{"compound": "Bi3Sc3Mo2Se13", "space_group": "P312", "method": "HSE06+D3", "volume of the conventional unit cell [Å³]": 1000, "number of formula units Z": 2}
{"compound": "Co4Al2O9", "space_group": "P-3c1", "method": "r2SCAN+U", "unit cell volume [Å³]": 255.3, "number of atoms in the cell": 30, "volume per atom [Å³]": 8.510}
{"compound": "Ag2GaAl4", "space_group": "R-3m", "method": "SevenNet-0 (machine-learned potential)", "cell volume V (hexagonal axes) [Å³]": 358.7, "number of atoms in the cell": 21, "volume per atom [Å³]": 17.08}
{"compound": "Hf2TiSe3S3", "space_group": "P1", "method": "HSE06+D3(BJ)", "volume of the unit cell [Å³]": 193.1, "number of atoms in the cell": 9}
{"compound": "niobium tetratelluride", "space_group": "P4/mcc", "method": "PET-MAD-S 1.6 (machine-learned potential)", "volume of the unit cell (Z = 2) [Å³]": 303.8}
{"compound": "Ni4Mg3In5", "space_group": "P-43m", "method": "r2SCAN+rVV10", "unit cell volume (Z = 1) [Å³]": 226.6}
{"compound": "ordered AlAs0.5Sb0.5", "space_group": "P-4m2", "method": "PET-OMat-S (machine-learned potential)", "unit cell volume (4 atoms) [Å³]": 107.1, "volume per atom [Å³]": 26.76}
{"compound": "Sc2TiIr3", "space_group": "Cmmm", "method": "r²SCAN", "cell volume V (Z = 2) [Å³]": 193.3}